Computed values

Crystal & Space group & Method & Result \\
\hline
Rb2RuTe3O12 & R-3m & r2SCAN & cell volume V (hexagonal axes, Z = 3) 779.8 Å³ \\
LuInC3N6 & R3 & MACE-MPA-0 (machine-learned potential) & cell volume V (hexagonal axes, Z = 3) 491.5 Å³ \\
Sr$_{3}$In$_{2}$(PO$_{4}$)$_{4}$ & P2$_{1}$/c & r2SCAN & cell volume V (Z = 2) 677.0 Å³ \\
SnSe (tin selenide) & P6$_{3}$mc & r2SCAN+rVV10 & cell volume V (8 atoms) 230.6 Å³ \\
Cs3KRb2Au3I3 & Cm & PBEsol & cell volume V 1116 Å³; number of atoms in the cell 24 \\
barium calcium oxide (BaCaO2) & Pnma & r2SCAN & cell volume V 281.6 Å³; number of formula units Z 4; volume per atom 17.60 Å³ \\
LaFeSi3 & I4mm & r2SCAN & cell volume V (10 atoms) 169.5 Å³ \\
ScAlSiO$_{5}$ & P$\bar{1}$ & r2SCAN & cell volume V (32 atoms) 329.3 Å³ \\
rock-salt lithium hydride & - & PET-OMAD-S (machine-learned potential) & cell volume V (Z = 4) 62.41 Å³ \\
Ge3Si2Te5 & Cm & r2SCAN+D4 & cell volume V 543.0 Å³; number of atoms in the cell 20; volume per atom 27.15 Å³ \\
La$_{2}$Zn$_{2}$Ge & C2/m & r2SCAN & cell volume V 475.8 Å³; number of atoms in the cell 20 \\
GdAg$_{15}$Al$_{7}$[BO$_{3}$(OH)](BO$_{4}$)$_{7}$ & P1 & r2SCAN & cell volume V (64 atoms) 699.5 Å³ \\